Computed values

Co2AlSi2 (P-3m1), +1.5% biaxial strain in the (10-10) plane, other dimensions held; PBEsol+DMFT; electronic heat capacity coefficient γ 4.030 mJ/(mol K²)
PdCu12Au3 (P4/mmm); r²SCAN; energy above hull 0.0 meV/atom; cohesive energy 3.88 eV/atom; states at Fermi level 0.23 per eV per atom; unenhanced Sommerfeld coefficient 8.5 mJ/(mol K²); density 11.79 g/cm³; formation energy with spin-orbit coupling -0.070 eV/atom
PuCu2 (Imma); r²SCAN; energy above hull 6 meV/atom; cohesive energy 3.77 eV/atom; states at Fermi level 0.72 per eV per atom; unenhanced Sommerfeld coefficient 5.10 mJ/(mol K²); density 11.56 g/cm³; formation energy with spin-orbit coupling -0.097 eV/atom
VCrP8 (C2); PBEsol+DMFT; electronic heat capacity coefficient γ 9.23 mJ/(mol K²)
Sc6In5Al (Cmmm); r²SCAN; energy above hull 7 meV/atom; cohesive energy 3.85 eV/atom; states at Fermi level 0.55 per eV per atom; unenhanced Sommerfeld coefficient 15.5 mJ/(mol K²); density 5.53 g/cm³
La2Pd6In (P-3m1); r²SCAN; energy above hull 39 meV/atom; cohesive energy 4.66 eV/atom; states at Fermi level 0.29 per eV per atom; unenhanced Sommerfeld coefficient 6.12 mJ/(mol K²); density 9.48 g/cm³
Pt3Sn with Pb substituted for 2 of the 5 Sn atoms; r²SCAN; volume change on forming from the elements -11.1 %; heat of formation -0.303 eV/atom; energy above competing phases 0.013 eV/atom
half-Heusler URhSb; r²SCAN; energy above hull 0.0 meV/atom; cohesive energy 5.26 eV/atom; states at Fermi level 0.23 per eV per atom; unenhanced Sommerfeld coefficient 1.65 mJ/(mol K²); density 10.85 g/cm³; formation energy with spin-orbit coupling -0.792 eV/atom; vs experimental value: Sommerfeld coefficient = 2.1 mJ/(mol K²) (MgAgAs type, low-temperature C/T, lowest T or extrapolated to 0 K)
Zr2TaRu (Imm2); r²SCAN; energy above hull 114 meV/atom; cohesive energy 6.67 eV/atom; states at Fermi level 0.80 per eV per atom; unenhanced Sommerfeld coefficient 7.56 mJ/(mol K²); density 10.28 g/cm³; formation energy with spin-orbit coupling -0.262 eV/atom
L12 Pt3Ni, +4.5% shear strain between [110] and [001]; PBEsol+DMFT; electronic heat capacity coefficient γ 25.944 mJ/(mol K²)
MoIr5 (Cmmm); r²SCAN; energy above hull 17 meV/atom; cohesive energy 7.10 eV/atom; states at Fermi level 0.66 per eV per atom; unenhanced Sommerfeld coefficient 9.24 mJ/(mol K²); density 20.36 g/cm³; formation energy with spin-orbit coupling -0.221 eV/atom
TiNbAuZn (Pmmm); r²SCAN; energy above hull 85 meV/atom; cohesive energy 4.25 eV/atom; states at Fermi level 0.71 per eV per atom; unenhanced Sommerfeld coefficient 6.72 mJ/(mol K²); density 10.29 g/cm³; formation energy with spin-orbit coupling -0.277 eV/atom